NbTi₃N₄ in No. 47, at the lattice parameters of HfTi₃N₄; HISS; calculated E_g 0.00 eV
C40 tantalum disilicide; DFT (r2SCAN); d_NN(Si–Si) 2.55 Å; shortest Ta–Si bond length 2.60 Å